Simulation summary

Calculations on Ag3Hg2In3Te8 (P-4, tetragonal) (temperature: 300, grain: 20, mass of: Hg, mass: 112.4) with Boltzmann equation in r2SCAN+rVV10, with Hg's mass set to 112.4 yield a share of the heat-carrying phonons' scattering that is by four-phonon collisions at 300 K by the Boltzmann equation in r2SCAN, with one element's mass changed of 36.7 %, a free path beyond which half of the heat is carried at 300 K by the Boltzmann equation in r2SCAN, with one element's mass changed of 32.5 nm, a lattice thermal conductivity along a at 300 K by the Boltzmann equation in r2SCAN, with one element's mass changed of 0.91 W/(m K), a lattice thermal conductivity along b at 300 K by the Boltzmann equation in r2SCAN, with one element's mass changed of 0.91 W/(m K), a lattice thermal conductivity along c at 300 K by the Boltzmann equation in r2SCAN, with one element's mass changed of 0.87 W/(m K) and a mean lattice thermal conductivity in grains of 20 nm at 300 K by the Boltzmann equation in r2SCAN, with one element's mass changed of 0.46 W/(m K).